Computed values

Tb2NCl2 (P-3m1)
functional: r2SCAN+D4
share of the heat-carrying phonons' scattering that is by four-phonon collisions at 300 K by the Boltzmann equation in r2SCAN: 7.4 %
free path beyond which half of the heat is carried at 300 K by the Boltzmann equation in r2SCAN: 48.7 nm